Simulation summary

ordered BeTe0.25S0.75 in Pm / r²SCAN+rVV10 / unit cell volume: 144.1 Å³ / number of atoms in the cell: 8 / volume per atom: 18.02 Å³
SiSn3O8 in C2/m / DFT (PBEsol) / unit cell volume: 264.0 Å³ / number of formula units Z: 2